Computed values

At the DFT-HSE06 level, Ti at the Al position (Ti_Al) in AgAlSiSe₄ in I4̄, tetragonal shows a trap level Et − Ev (+/0) of 0.65 eV, a trap depth Ec − Et (+/0) of 2.28 eV, a trap level Et − Ev (0/-) of 1.97 eV and a trap depth Ec − Et (0/-) of 0.97 eV.
According to TASK, Ag₃PrBi₂ in P3̄m1, trigonal has a near-Fermi-level density of states (DOS, window half-width ≈ 0.2 eV) of 0.693 states/eV per atom, a spin polarisation of the electronic states near the Fermi level of 85.22 % and a highest spin moment of any atom of 2.060 μ_B.
At the r²SCAN+rVV10+SOC level, Au₂Al₂Se₃S in Pm, monoclinic shows an electron effective mass of 0.41 m_0.
According to DFT-HSE06, a Sn vacancy (V_Sn) in Li₂ZnSnSe₄ in Pc, monoclinic has a trap level Et − Ev (2+/+) of 0.83 eV, a trap depth Ec − Et (2+/+) of 1.75 eV, a trap level Et − Ev (+/0) of 1.35 eV, a trap depth Ec − Et (+/0) of 1.23 eV, a trap level Et − Ev (0/2-) of 2.08 eV and a trap depth Ec − Et (0/2-) of 0.50 eV.
According to vdW-DF-cx, RaSnF₆ in R3̄, rhombohedral has an atomic volume of 15.4 Å3/atom.
According to DFT-r2SCAN, KMg4PAs2 in P4/mmm (at 2 GPa) has an atomic volume of 23.2 Å3/atom.
According to DFT-r2SCAN, ScTi2N2 in Immm has a bulk modulus K of 181 GPa.
According to SCAN, LuAgS₂ in I4₁md, tetragonal (external pressure of 1.5 GPa) has an electron effective mass of 0.27 m_0.
According to r²SCAN+rVV10, CBTSe (BaCu₂SnSe₄) in I222, orthorhombic has an effective electron mass in the c direction of 0.38 m_0, an electron mass parallel to the a-axis of 0.40 m_0 and an electron m* (∥ b) of 0.59 m_0.
At the r²SCAN + SOC level, TaCo₄Ir in F4̄3m, cubic shows an orbital moment μL of Ta for spins parallel to the a axis of -0.006 μ_B, an orbital moment μL of Co for spins parallel to the a axis of 0.064 μ_B and an orbital moment μL of Ir for spins parallel to the a axis of 0.081 μ_B.
According to DFT-r2SCAN, Zr₂IrGa₂ in P4/mnc, tetragonal has a real part of the dielectric function at 633 nm of 7.9 and an ε2 at 633 nm of 21.
According to HSE06 + SOC, holes in BiScS₃ in P2₁/m, monoclinic has a maximum PF/τ at room temperature of 7.9 ×10¹⁰ W/(m K² s), a maximum PF/τ at 600 K of 16 ×10¹⁰ W/(m K² s) and a maximum PF/τ at 900 K of 22 ×10¹⁰ W/(m K² s).
According to MACE-MPA-0 (machine-learned potential), HfIr2Cu in P4/mmm has a lowest ω_opt(Γ) (< 0 if imaginary) of 110.1 cm⁻¹.
According to DFT-HSE06, Li3AlGa2O6 in C2/m has an enthalpy of formation of -2.31 eV/atom.
At the DFT-r2SCAN level, a (0001)-oriented surface of DyZnGa in P6₃/mmc, hexagonal shows a surface formation energy of 1.42 J m-2.
According to r²SCAN+rVV10, Ga₅P₃Se₃ in Pmm2, orthorhombic has an enthalpy of formation of -0.59 eV/atom.
According to DFT-r2SCAN, FeRhAl₂ in P4/mmm, tetragonal has an absolute value of the nuclear quadrupole coupling constant of aluminum of 2.12 MHz and a maximum aluminum nuclear quadrupole resonance (NQR) frequency of 0.637 MHz.
According to DFT-r2SCAN, Zr₄AuC₂S in P6̄m2, hexagonal has an average net Bader charge per Zr atom of 1.78 e, an average net Bader charge per Au atom of -1.31 e, an average net Bader charge per C atom of -2.20 e and an average net Bader charge per S atom of -1.41 e.
At the r²SCAN+rVV10 with HSE06 band edges level, Zr at the Y position (Zr_Y) in YCuTe₂ in P3m1, trigonal (under the most favorable growth conditions for the defect) shows a defect formation energy with EF halfway between the VBM and CBM of 1.05 eV.
According to DFT-r2SCAN, Zr₃Ta₂Ge₃ in P6₃/mcm, hexagonal has a Zr 4d projected DOS at the Fermi level (states/eV per Zr atom) of 0.76, a Ta 5d projected DOS at the Fermi level (states/eV per Ta atom) of 0.77, a Ge 4s projected DOS at the Fermi level (states/eV per Ge atom) of 0.015 and a Ge 4p projected DOS at the Fermi level (states/eV per Ge atom) of 0.060.
According to r²SCAN+rVV10 shifted to the HSE06 gap, RbSnSbTe3 in P21/m has a RI (long-wavelength limit) of 3.65, an electronic dielectric constant of 13.3, a RI at 589 nm of 4.20, a zero-frequency electronic birefringence Δn(0) of 0.982, a birefringence Δn at 589 nm of 0.836 and a lowest photon energy with direct absorption coefficient α_dir ≥ 1 μm⁻¹ of 1.12 eV.
According to SevenNet-l3i5 (machine-learned potential), CoNi₂Pb in P4/mmm, tetragonal has a lowest ω_opt(Γ) (< 0 if imaginary) of 89.66 cm⁻¹.
At the r²SCAN+rVV10 level, AuSn3P in P21/m shows a CIELAB lightness L* of 81, an a* (CIELAB colour) of 2, a CIELAB b* (+ yellow, − blue) of 1 and a C*ab of 3.
According to DFT-r2SCAN, PdAuGa₄ in P4/mmm, tetragonal has a density of states at the Fermi energy including spin-orbit interaction of 0.35 per eV per atom.